Computed values

compound	symmetry	system	method	result
Na2LiBi	P63/mmc	-	r²SCAN+rVV10	sodium electric field gradient (V$_{zz}$) -0.34 ×10²¹ V/m²; quadrupole asymmetry parameter for sodium 0.00; size of the Na NMR quadrupolar coupling C$_{Q}$ 0.853 MHz; highest zero-field quadrupole resonance frequency of the Na nuclei 0.427 MHz; lithium electric field gradient (V$_{zz}$) 0.20 ×10²¹ V/m²; quadrupole asymmetry parameter for lithium 0.00
NiPS	Pmn2$_{1}$	-	DFT (r2SCAN)	mean Ni spin moment together with the spin it induces in its surroundings 0.59 Bohr magnetons
intermetallic Lu$_{3}$Zn$_{2}$Ga	P4/mmm	using the Y$_{3}$Zn$_{2}$Ga cell parameters	DFT (PBEsol)	electron-phonon resistivity at 300 K 35 μΩ-cm
Na$_{x}$Ag$_{1-x}$NbO$_{3}$ (x = 0.5)–AgNbO$_{3}$ heterointerface grown on LaGa$_{0.75}$Sc$_{0.25}$O$_{3}$(001)	-	-	a dielectric-dependent hybrid+SOC	valence band lineup (Na$_{0.5}$Ag$_{0.5}$NbO$_{3}$ measured from AgNbO$_{3}$) -0.127 eV; theoretical E$_{g}$(Na$_{0.5}$Ag$_{0.5}$NbO$_{3}$) 2.550 eV; theoretical E$_{g}$(AgNbO$_{3}$) 2.317 eV
rock-salt lead monoselenide	-	point defect $\mathrm{Li_{Pb}}$, under the most favorable growth conditions for the defect	r²SCAN+rVV10 with HSE06 band edges	E$_{form}$ at the VBM (q = 0) 0.17 eV; E$_{form}$ at the VBM (q = -1) 0.17 eV
ruthenium gallium aluminum germanide Ru$_{4}$GaAl$_{4}$Ge	Amm2	-	DFT (r2SCAN)	cell volume per atom 14 Å^3/atom
barium lanthanum manganese oxide BaLa$_{3}$Mn$_{4}$O$_{10}$	Cc	-	hybrid DFT (HSE06)	theoretical energy gap 1.6 eV
HgRhTeO6	C2/c	-	DFT (r2SCAN)	effective valence band density of states (300 K) 8.1e+19 per cm³; splitting between the top valence band and the next same-spin band 0.05 eV; splitting between the highest spin-up and highest spin-down valence states 0.25 eV
lanthanum gold aluminum germanide LaAu$_{2}$Al$_{4}$Ge	P4/nmm	-	DFT (r2SCAN)	worst-axis resistivity scaling figure of merit ρ$_{0}$ × λ 39.3 ×10⁻¹⁶ Ω m²
indium aluminum oxide InAlO$_{3}$	Pnma	-	DFT (r2SCAN)	electron effective mass along c 0.29 m_0; electron effective mass along the b axis 0.31 m_0; a-axis electron effective mass 0.33 m_0
shandite-type Ni$_{3}$Pb$_{2}$Se$_{2}$	-	-	hybrid DFT (HSE06)	maximum magnitude of the atomic-sphere moment μ(Ni) 0.53 Bohr magnetons
cadmium zinc sulfide CdZnS$_{2}$	R3m	-1.6% uniaxial strain parallel to [0001]	AM05	energy relative to the unstrained structure 1.617 meV/atom; uniaxial stress (tension positive) -1.507 GPa